Calculated properties

| crystal | space group | functional | result |
|---|---|---|---|
| Ta₃TiC₂Sn₂ | P3m1 | PET-OMat-S (machine-learned potential) | unit cell volume 124.7 Å³; number of atoms in the cell 8 |
| Ga₆Zn₅Mg | P2/m | r2SCAN meta-GGA | unit cell volume 194.9 Å³; number of formula units Z 1; volume per atom 16.24 Å³ |
| vanadium disilicide (VSi₂) | Cmcm | HSEsol | unit cell volume 150.4 Å³; number of formula units Z 4; volume per atom 12.53 Å³ |
| C₃H₅N₁₃O₂ | C2/c | r2SCAN+rVV10 | unit cell volume 886.0 Å³; number of formula units Z 4; volume per atom 9.630 Å³ |
| InLiAg₆S₄ | I222 | DFT (PBE) | unit cell volume 590.6 Å³; number of formula units Z 2 |
| TiLaN₂ | R-3m | HSE06 hybrid DFT | unit cell volume (hexagonal axes, 12 atoms) 153.0 Å³ |
| Sn2Ge3S2Te3 | Cm | PET-MAD-S 1.6 (machine-learned potential) | unit cell volume 545.6 Å³; number of atoms in the cell 20 |
| NiAu5 | C2/m | PET-OMat-S (machine-learned potential) | unit cell volume (12 atoms) 201.3 Å³ |
| AuCuO₂ | R-3m | SevenNet-l3i5 (machine-learned potential) | unit cell volume (hexagonal axes) 174.0 Å³; number of atoms in the cell 12; volume per atom 14.50 Å³ |
| stannite copper cadmium tin sulfide | - | DFT (PBEsol) | unit cell volume 332.1 Å³; number of formula units Z 2 |
| AlPtLi₂ | F-43m | AM05 | unit cell volume 215.2 Å³; number of atoms in the cell 16; volume per atom 13.45 Å³ |
| strontium telluride (SrTe) | R3m | HSE06 hybrid DFT | unit cell volume (hexagonal axes, Z = 6) 455.0 Å³ |
| zinc-blende gallium arsenide | F-43m | r2SCAN meta-GGA | unit cell volume 182.0 Å³; number of formula units Z 4 |
| ZrHfSiGe | P2₁/m | r2SCAN meta-GGA | unit cell volume 142.3 Å³; number of formula units Z 2; volume per atom 17.78 Å³ |
| IrAuO₂ | P6₃/mmc | DFT (PBEsol) | unit cell volume (8 atoms) 103.4 Å³ |
| ordered Sc₀.₇₅Al₀.₂₅N | Pmmn | DFT (PBEsol) | unit cell volume 168.1 Å³; number of atoms in the cell 16 |